Calculated properties

r²SCAN run on Mg₄ZrTa₃N₈ (#166) finished: enthalpy of formation = -1.34 eV/atom
PBEsol+DMFT run on Ca₂NiPd (#71) finished: largest local d moment surviving at long times in the paramagnet = 0.103 Bohr magnetons, largest equal-time local magnetic moment of any d shell = 0.848 Bohr magnetons, quasiparticle mass enhancement 1/Z = 1.213
r²SCAN run on MoAs₂ (#12) finished: color coordinate L* = 74, CIELAB red-green coordinate a* = 2, b* = -3, C* (CIELAB color) = 4
OFR2 run on Li₃PO₄ (#121) (remark: doubtful) finished: hole effective mass (harmonic mean over directions) = 5.778 mₑ
r2SCAN with HSE06's shift run on glassy Zr₀.₆₄Lu₀.₁₈La₀.₁₃Hf₀.₀₅O₁.₈₄₅ (remark: a learned potential made the glass) finished: computed Tauc band gap = 5.188 eV, refractive index at 633 nm = 2.115
HSE run on ScTiSbO₆ (#163) finished: computed lowest direct bandgap = 4.58 eV, computed E_gap with SO coupling = 4.44 eV, computed direct band gap with SOC = 4.58 eV
r²SCAN run on Ti₄Mn₃Ru (#123) finished: mean net atomic charge of Ti from Bader analysis = 1.19 e, mean net atomic charge of Mn from Bader analysis = -1.06 e, mean net atomic charge of Ru from Bader analysis = -1.56 e
r²SCAN run on PrBi₂O₄Br (#123) finished: absolute value of the nuclear quadrupole coupling constant of oxygen = 4.73 MHz, highest-frequency O NQR line = 1.28 MHz, electric field gradient Vzz at Br = 1.11 ×10²¹ V/m², Br-site field-gradient asymmetry parameter = 0.00, absolute value of the nuclear quadrupole coupling constant of bromine = 8.32 MHz, highest-frequency Br NQR line = 4.16 MHz